Simulation summary

PET-OMat-S+D3(BJ) (machine-learned potential) gives C14N2H6SeS (space group P1) a unit-cell volume of 266.0 Å³, a number of atoms in the cell of 24 and a volume per atom of 11.08 Å³.

DFT-PBEsol predicts that RbYIn2Br6 (space group R3) has a unit-cell volume (hexagonal axes) of 1142 Å³ and a number of atoms in the cell of 30.

MACE-MPA-0 (machine-learned potential) gives NbNi4Al5 (space group P4/mmm) a unit-cell volume (10 atoms) of 128.9 Å³ and a volume per atom of 12.89 Å³.

PET-MAD-S 1.6 (machine-learned potential) predicts that ScZr2Al (space group I4/mmm) has a unit-cell volume of 170.6 Å³ and a number of atoms in the cell of 8.